Simulation summary

When CaThIr (space group Cmcm) is calculated with r2SCAN+rVV10, the volume of the unit cell (12 atoms) is 352.4 Å³ and the volume per atom is 29.37 Å³.